the study of a defect in DD-RSH-CAM (with r2SCAN+rVV10's lattice and size correction) gives a hydrogen interstitial defect (H_i) in LaSb3O14P2 [No. 166] a DD-RSH-CAM formation energy of H_i⁺ at the VBM referenced to H2 gas of -4.45 eV. the study of a defect in DD-RSH-CAM (with r2SCAN+rVV10's lattice and size correction) gives a hydrogen interstitial defect (H_i) in AlGaGe5O13 [No. 2] a DD-RSH-CAM formation energy of H_i⁺ at the VBM referenced to H2 gas of -3.50 eV.